CuSiPS in R3m by PET-OMAD-S (machine-learned potential) -> entropy at 298.15 K 98.20 J/(mol K)
RhB in P-6m2 by PBEsol -> entropy at 298.15 K 39.36 J/(mol K)
ordered Ga0.5Al0.5P in P3m1 by PBEsol -> entropy at 298.15 K 48.04 J/(mol K)
Sc2PSe in P4/mmm by PET-OMAD-S (machine-learned potential) -> entropy at 298.15 K 108.76 J/(mol K)